[r²SCAN] hexagonal Y5Sc (#189): field gradient Vzz (Sc) = -0.36 ×10²¹ V/m², field gradient's asymmetry (Sc) = 0.00, quadrupole coupling size (Sc) = 1.89 MHz, highest NQR line (Sc) = 0.405 MHz
[r²SCAN+rVV10] monoclinic Rb2PbBi2 (#12): field gradient Vzz (Pb) = -12.3 ×10²¹ V/m², field gradient's asymmetry (Pb) = 0.75
[r²SCAN+rVV10] tetragonal YAgPo2 (#113): field gradient Vzz (Y) = -1.60 ×10²¹ V/m², field gradient's asymmetry (Y) = 0.49, field gradient Vzz (Ag) = 3.69 ×10²¹ V/m², field gradient's asymmetry (Ag) = 0.00, field gradient Vzz (Po) = -28.9 ×10²¹ V/m², field gradient's asymmetry (Po) = 1
[r²SCAN] rhombohedral Pd4Ga3Si (#146): field gradient Vzz (Ga) = -5.17 ×10²¹ V/m², field gradient's asymmetry (Ga) = 0.16, quadrupole coupling size (Ga) = 21.4 MHz, highest NQR line (Ga) = 10.7 MHz, field gradient Vzz (Si) = -3.31 ×10²¹ V/m², field gradient's asymmetry (Si) = 0.00
[r²SCAN+rVV10] tetragonal Cu3In3SiSe8 (#81): field gradient Vzz (Si) = 0.55 ×10²¹ V/m², field gradient's asymmetry (Si) = 0.00
[r²SCAN+rVV10] monoclinic C3H9Cl3N2Si (#14): field gradient Vzz (Si) = -4.76 ×10²¹ V/m², field gradient's asymmetry (Si) = 0.59
[r²SCAN] tetragonal Sr2Pd3AuSb4 (#115): field gradient Vzz (Sr) = 1.02 ×10²¹ V/m², field gradient's asymmetry (Sr) = 0.68, quadrupole coupling size (Sr) = 7.50 MHz, highest NQR line (Sr) = 1.20 MHz
[r²SCAN+U] orthorhombic MnAl2WO8 (#65): field gradient Vzz (Mn) = -6.98 ×10²¹ V/m², field gradient's asymmetry (Mn) = 0.36, quadrupole coupling size (Mn) = 55.7 MHz, highest NQR line (Mn) = 16.3 MHz, field gradient Vzz (Al) = 2.31 ×10²¹ V/m², field gradient's asymmetry (Al) = 0.41
[r²SCAN+rVV10] orthorhombic La4BiSe3 (#47): field gradient Vzz (Bi) = -5.12 ×10²¹ V/m², field gradient's asymmetry (Bi) = 0.00, quadrupole coupling size (Bi) = 52.3 MHz, highest NQR line (Bi) = 8.71 MHz
[r²SCAN] tetragonal W2FePt (#123): field gradient Vzz (W) = -3.96 ×10²¹ V/m², field gradient Vzz (Fe) = -9.39 ×10²¹ V/m², field gradient's asymmetry (Fe) = 0.00
[r²SCAN] Ti2Ni2In (P4/mbm): field gradient Vzz (Ti) = 3.53 ×10²¹ V/m², field gradient's asymmetry (Ti) = 0.43, quadrupole coupling size (Ti) = 21.1 MHz, highest NQR line (Ti) = 4.43 MHz, field gradient Vzz (Ni) = -3.31 ×10²¹ V/m², field gradient's asymmetry (Ni) = 0.88
[r²SCAN] tetragonal Na2PbP4O12 (#125): field gradient Vzz (P) = -8.08 ×10²¹ V/m², field gradient's asymmetry (P) = 0.59
[r²SCAN] KSH (P21/m): field gradient Vzz (K) = 0.143 ×10²¹ V/m², field gradient's asymmetry (K) = 0.62, quadrupole coupling size (K) = 0.209 MHz, highest NQR line (K) = 0.111 MHz, field gradient Vzz (H) = 2.28 ×10²¹ V/m², field gradient's asymmetry (H) = 0.00
[r²SCAN] tetragonal Ca2Ag4InSn3 (#115): field gradient Vzz (Ca) = 1.26 ×10²¹ V/m², field gradient's asymmetry (Ca) = 0.27, quadrupole coupling size (Ca) = 1.25 MHz, highest NQR line (Ca) = 0.265 MHz, field gradient Vzz (In) = -5.50 ×10²¹ V/m², field gradient's asymmetry (In) = 0.00
[r²SCAN] tetragonal ordered Mg0.5Zn0.5Au (#123): field gradient Vzz (Mg) = -0.35 ×10²¹ V/m², field gradient's asymmetry (Mg) = 0.00, quadrupole coupling size (Mg) = 1.69 MHz, highest NQR line (Mg) = 0.508 MHz, field gradient Vzz (Zn) = 1.13 ×10²¹ V/m², field gradient's asymmetry (Zn) = 0.00
[r²SCAN] CaRuIrSi2 (I-4m2): field gradient Vzz (Ca) = -2.96 ×10²¹ V/m², field gradient's asymmetry (Ca) = 0.00, quadrupole coupling size (Ca) = 2.92 MHz, highest NQR line (Ca) = 0.625 MHz, field gradient's asymmetry (Ru) = 0.00
[r²SCAN+rVV10] triclinic BaAg2IrBr8 (#2): field gradient Vzz (Ag) = 3.75 ×10²¹ V/m², field gradient Vzz (Ba) = 8.84 ×10²¹ V/m², field gradient's asymmetry (Ba) = 0.76, quadrupole coupling size (Ba) = 50.4 MHz, highest NQR line (Ba) = 27.6 MHz
[r²SCAN+rVV10] triclinic C14H11CdClN4S (#2): field gradient Vzz (Cd) = 6.09 ×10²¹ V/m², field gradient's asymmetry (Cd) = 0.61, field gradient Vzz (S) = 21.3 ×10²¹ V/m², field gradient's asymmetry (S) = 0.19, quadrupole coupling size (S) = 35.8 MHz, highest NQR line (S) = 18.0 MHz
[r²SCAN+rVV10] monoclinic BaSeF (#12): field gradient Vzz (Ba) = 6.55 ×10²¹ V/m², field gradient's asymmetry (Ba) = 0.63, quadrupole coupling size (Ba) = 37.4 MHz, highest NQR line (Ba) = 19.9 MHz, field gradient Vzz (Se) = 61.0 ×10²¹ V/m², field gradient's asymmetry (Se) = 0.09
[r²SCAN] tetragonal Ba2PdPt3Ga4 (#115): field gradient Vzz (Ba) = 1.83 ×10²¹ V/m², quadrupole coupling size (Ba) = 10.4 MHz, highest NQR line (Ba) = 5.26 MHz, field gradient Vzz (Pd) = 11.1 ×10²¹ V/m², field gradient's asymmetry (Pd) = 0.00
[r²SCAN+rVV10] orthorhombic Ca3Bi2O (#63): field gradient Vzz (O) = 1.04 ×10²¹ V/m², field gradient's asymmetry (O) = 0.96, quadrupole coupling size (O) = 0.642 MHz, highest NQR line (O) = 0.171 MHz
[r²SCAN] orthorhombic Mg6Ga5Bi (#65): field gradient Vzz (Bi) = -22.1 ×10²¹ V/m², field gradient's asymmetry (Bi) = 0.69, quadrupole coupling size (Bi) = 225 MHz, highest NQR line (Bi) = 36.1 MHz
[r²SCAN+rVV10] Na2In2Se3S (C2): field gradient Vzz (Na) = 1.03 ×10²¹ V/m², field gradient's asymmetry (Na) = 0.32, quadrupole coupling size (Na) = 2.60 MHz, highest NQR line (Na) = 1.32 MHz, field gradient Vzz (In) = 6.29 ×10²¹ V/m², field gradient's asymmetry (In) = 0.14
[r²SCAN+U+rVV10] tetragonal Rb2WOCl5 (#107): field gradient Vzz (Rb) = 2.23 ×10²¹ V/m², field gradient's asymmetry (Rb) = 0.34, quadrupole coupling size (Rb) = 7.19 MHz, highest NQR line (Rb) = 3.66 MHz, field gradient Vzz (W) = -12.5 ×10²¹ V/m², field gradient's asymmetry (W) = 0.00
[r²SCAN] Sc4Rh2PdZn (R-3m): field gradient Vzz (Rh) = -0.61 ×10²¹ V/m², field gradient's asymmetry (Rh) = 0.00, field gradient Vzz (Pd) = -0.20 ×10²¹ V/m², field gradient's asymmetry (Pd) = 0.00, quadrupole coupling size (Pd) = 3.16 MHz, highest NQR line (Pd) = 0.948 MHz
[r²SCAN] Zr4InC3 (P63/mmc): field gradient Vzz (In) = -25.4 ×10²¹ V/m², field gradient's asymmetry (In) = 0.00, quadrupole coupling size (In) = 475 MHz, highest NQR line (In) = 79.1 MHz
[r²SCAN+U] ilmenite NiTiO3 (R-3): field gradient Vzz (Ni) = 0.082 ×10²¹ V/m², field gradient's asymmetry (Ni) = 0.00, quadrupole coupling size (Ni) = 0.320 MHz, highest NQR line (Ni) = 0.160 MHz, field gradient Vzz (Ti) = 3.08 ×10²¹ V/m², field gradient's asymmetry (Ti) = 0.00
[r²SCAN] monoclinic Pd3InAl (#11): field gradient Vzz (In) = -13.3 ×10²¹ V/m², field gradient's asymmetry (In) = 0.70, quadrupole coupling size (In) = 249 MHz, highest NQR line (In) = 39.8 MHz, field gradient Vzz (Al) = -3.09 ×10²¹ V/m², field gradient's asymmetry (Al) = 0.24
[r²SCAN+rVV10] K3PuZr2Te6 (C2/m): field gradient Vzz (Zr) = -2.65 ×10²¹ V/m², field gradient's asymmetry (Zr) = 0.07, quadrupole coupling size (Zr) = 11.3 MHz, highest NQR line (Zr) = 3.38 MHz
[r²SCAN] hexagonal LiMg(NH3)2(BH4)3 (#176): field gradient Vzz (Li) = 0.00 ×10²¹ V/m², field gradient Vzz (Mg) = -3.19 ×10²¹ V/m², field gradient's asymmetry (Mg) = 0.00, quadrupole coupling size (Mg) = 15.4 MHz, highest NQR line (Mg) = 4.61 MHz, field gradient Vzz (B) = 0.183 ×10²¹ V/m²
[r²SCAN] rhombohedral LuMg2Cr3S8 (#166): field gradient Vzz (Lu) = -7.87 ×10²¹ V/m², field gradient's asymmetry (Lu) = 0.00, quadrupole coupling size (Lu) = 664 MHz, highest NQR line (Lu) = 142 MHz, field gradient Vzz (Mg) = -0.184 ×10²¹ V/m², field gradient's asymmetry (Mg) = 0.00
[r²SCAN] tetragonal SrPdSn2Ge (#107): field gradient Vzz (Sr) = 1.91 ×10²¹ V/m², field gradient's asymmetry (Sr) = 0.00, quadrupole coupling size (Sr) = 14.1 MHz, highest NQR line (Sr) = 2.35 MHz, field gradient Vzz (Pd) = -3.24 ×10²¹ V/m², field gradient's asymmetry (Pd) = 0.00